Crystal & Space group & Theory & Result \\
\hline
Al3NbTi2 & Cmmm & DFT (PBEsol) & conventional cell volume 191.1 Å³; number of atoms in the cell 12 \\
Ba2CdH6 & Fm-3m & HSE06 hybrid DFT & conventional cell volume (Z = 4) 544.1 Å³ \\